According to r2SCAN, Sr₂RuPt₃Ge₄ (space group No. 115) has a field gradient Vzz (Sr) of 1.14 ×10²¹ V/m², a field gradient's asymmetry (Sr) of 0.24, a quadrupole coupling size (Sr) of 8.39 MHz, a highest NQR line (Sr) of 1.39 MHz and a field gradient's asymmetry (Ru) of 0.00.